Task: estimate the HSE06 + spin-orbit coupling result for bismuth indium tin selenide (Bi3InSn2Se8) [#12].
Answer: intrinsic Seebeck coefficient at 300 K -129 μV/K, intrinsic Seebeck coefficient at 600 K -100 μV/K and intrinsic Seebeck coefficient at 900 K -83 μV/K